First-principles data

Compound, Space group, Theory, Least direct gap by QSGW [eV]
rhombohedral magnesium fluorotitanate, R-3, QSGW, 11.29